Sn$_2$InAg$_2$ (space group P$\bar{1}$), Mössbauer hyperfine parameters of 119Sn by r2SCAN → mean isomer shift against CaSnO3 or SnO2 2.51 mm/s
Sn$_3$Mg$_2$O$_8$ (space group C2/m), Mössbauer hyperfine parameters of 119Sn by r2SCAN → mean isomer shift against CaSnO3 or SnO2 0.21 mm/s
Sn$_3$MgSc (space group Pbcm), Mössbauer hyperfine parameters of 119Sn by r2SCAN → mean isomer shift against CaSnO3 or SnO2 2.24 mm/s
Sn$_4$Cu$_2$NbTi (space group P4mm), Mössbauer hyperfine parameters of 119Sn by r2SCAN → mean isomer shift against CaSnO3 or SnO2 1.79 mm/s